Computed values

compound & space group & functional & mean linear thermal expansion coefficient at 300 K within the full quasi-harmonic approximation (r2SCAN) [ppm/°C] & fraction of the positive contribution to thermal expansion canceled by modes with negative Grüneisen parameters at 300 K (r2SCAN) [%] \\
\hline
CaZrNi$_2$As$_2$ (calcium zirconium nickel arsenide) & P-3m1, No. 164 & r²SCAN & 11.6 & 0.00 \\